Compound, Symmetry, Method, Result
Lu3Ge4, #63, r2SCAN, "ħω_p (intraband, unscreened) 3.38 eV; minimum unscreened ħω_p over polarizations 2.90 eV; position of the lowest plasmon resonance 16.23 eV; solar absorptance α_s (opaque) 46 %; visible transmittance T_vis at a film thickness of 10 nm 22 %; spectral width of the indefinite-permittivity range 0.00 eV"
MgTaN2, #123, r2SCAN, "ħω_p (intraband, unscreened) 6.83 eV; minimum unscreened ħω_p over polarizations 6.49 eV; position of the lowest plasmon resonance 2.37 eV; above-plasmon transparency window width 0.40 eV; LSPR quality factor −ε′/ε″ (λ = 633 nm) 5.8; solar absorptance α_s (opaque) 27 %"